Simulation summary

Calculations on tetragonal Sr2Rh4Bi3Sb (P-4m2) with DFT (r2SCAN) yield an average net Bader charge per Sr atom of 1.43 e, an average net Bader charge per Rh atom of -0.74 e, an average net Bader charge per Bi atom of 0.03 e and an average net Bader charge per Sb atom of -0.01 e.
With r2SCAN with hybrid band edges, we obtain for an a-Si0.6Zr0.4O2/GaN gate stack (remark: a learned potential made the glass) a VBO (barrier for holes from GaN into Si0.6Zr0.4O2) of 1.65 eV.